{"compound": "MnRuBi3P", "space_group": "Pm", "method": "MACE-MPA-0 (machine-learned potential)", "remark": "not the ground state", "unit cell volume (6 atoms) [Å³]": 138.7, "volume per atom [Å³]": 23.11}
{"compound": "MoIr5Si4", "space_group": "P4/mmm", "method": "MS-B86bl", "unit cell volume [Å³]": 133.2, "number of atoms in the cell": 10, "volume per atom [Å³]": 13.32}
{"compound": "ZrMnGe", "space_group": "Pnma", "method": "r2SCAN meta-GGA", "unit cell volume [Å³]": 204.7, "number of atoms in the cell": 12}
{"compound": "YbZnPb", "space_group": "P63mc", "method": "r2SCAN meta-GGA", "unit cell volume (Z = 2) [Å³]": 144.3}
{"compound": "α-quartz silicon(IV) oxide", "space_group": "P3121", "method": "Vashishta (force field)", "unit cell volume [Å³]": 113.2, "number of formula units Z": 3, "volume per atom [Å³]": 12.58}
{"compound": "Ta4GeSn3", "space_group": "Cm", "method": "PET-OMat-S (machine-learned potential)", "unit cell volume (16 atoms) [Å³]": 314.3}
{"compound": "SrTh(BO3)2", "space_group": "Pmn21", "method": "HSE06 hybrid DFT", "unit cell volume [Å³]": 245.2, "number of formula units Z": 2}
{"compound": "HgZnSe2", "space_group": "R-3m", "method": "PET-MAD-S 1.6 (machine-learned potential)", "unit cell volume (hexagonal axes, 12 atoms) [Å³]": 254.9}
{"compound": "MnAu4Zn5", "space_group": "P4/mmm", "method": "r2SCAN meta-GGA", "unit cell volume [Å³]": 153.9, "number of formula units Z": 1}
{"compound": "B2NSb", "space_group": "P3m1", "method": "rev-vdW-DF2", "unit cell volume (12 atoms) [Å³]": 167.4, "volume per atom [Å³]": 13.95}
{"compound": "AuMg3Zn2", "space_group": "Amm2", "method": "DFT (PBEsol)", "unit cell volume [Å³]": 204.8, "number of atoms in the cell": 12, "volume per atom [Å³]": 17.07}
{"compound": "HfV2MoO6", "space_group": "R3", "method": "SevenNet-0 (machine-learned potential)", "remark": "doubtful: it relaxed to a cell whose proportions differ from the given one's by over 8%", "unit cell volume (hexagonal axes, 30 atoms) [Å³]": 360.5}